intermetallic CaPd$_{2}$Ga$_{2}$ (P4/nmm) by DFT (r2SCAN) -> V$_{zz}$(Ca) 1.11 ×10²¹ V/m², quadrupole asymmetry parameter for calcium 0.00, Ca NQCC (absolute value) 1.10 MHz, highest NQR transition frequency for Ca 0.236 MHz
beta-NaGaO$_{2}$ by Boltzmann equation in r²SCAN+rVV10 -> relative coherence contribution to the lattice thermal conductivity at 300 K (BTE, r2SCAN) 4.41 %, κ$_{L}$ anisotropy (max/min) at 300 K from the r²SCAN phonon BTE 1.39, lowest principal lattice thermal conductivity at 300 K from the phonon Boltzmann equation with r2SCAN force constants 7.85 W/m-K, mean phonon Γ/ω at 300 K (r2SCAN BTE) 1.74 %, κ$_{l}$,avg (300 K, phonon BTE, r2SCAN) 9.45 W/m-K